Cs3TbF6 (Fm-3m); r2SCAN; unit cell volume (40 atoms) 992.0 Å³
Ti3C2N (Immm); PET-OMAD-S (machine-learned potential); unit cell volume (12 atoms) 116.0 Å³; volume per atom 9.666 Å³